Simulation summary

formula & space group & case & theory & result \\
\hline
ScGa & #221 & spin-orbit: if heavy & isotropic Eliashberg theory in r2SCAN & isotropic Eliashberg Tc 0.0 K \\
SrPd2Ge & R-3m & - & isotropic Eliashberg theory in r2SCAN & isotropic Eliashberg Tc 1.0 K \\
ScMo2C3 & #194 & spin-orbit: if heavy & isotropic Eliashberg theory in r2SCAN & isotropic Eliashberg Tc 8.3 K \\
La2AuGe3 & #187 & spin-orbit: if heavy & Eliashberg theory (on r2SCAN's linear response, with PBEsol's spin-orbit correction) & isotropic Eliashberg Tc 4.4 K; superconducting transition temperature from anisotropic Eliashberg theory in r2SCAN, including any correction for spin-orbit coupling 5.0 K; electron-phonon mass enhancement parameter λ 0.83; ω_log (r2SCAN, with any SOC correction) 9.8 meV; r2SCAN electronic specific heat coefficient γ, including any spin-orbit correction 10.73 mJ/(mol K²); r2SCAN London penetration depth λL in the clean limit, including any SOC correction 75 nm \\
Mg4B7F & P-3m1 & - & isotropic Eliashberg theory in r2SCAN & isotropic Eliashberg Tc 14.7 K \\
inverse perovskite Sm3InN & - & - & isotropic Eliashberg theory in r2SCAN & isotropic Eliashberg Tc 0.0 K \\
Hf4N3 & #166 & - & isotropic Eliashberg theory in r2SCAN & isotropic Eliashberg Tc 2.8 K \\
MoZn7 & Fm-3m & - & isotropic Eliashberg theory in r2SCAN & isotropic Eliashberg Tc 0.0 K \\
Ta9W & P4/mmm & spin-orbit: if heavy & Eliashberg theory (on r2SCAN's linear response, with PBEsol's spin-orbit correction) & isotropic Eliashberg Tc 6.7 K; superconducting transition temperature from anisotropic Eliashberg theory in r2SCAN, including any correction for spin-orbit coupling 6.9 K; electron-phonon mass enhancement parameter λ 0.89; ω_log (r2SCAN, with any SOC correction) 12.5 meV; r2SCAN electronic specific heat coefficient γ, including any spin-orbit correction 52.07 mJ/(mol K²); r2SCAN London penetration depth λL in the clean limit, including any SOC correction 36 nm \\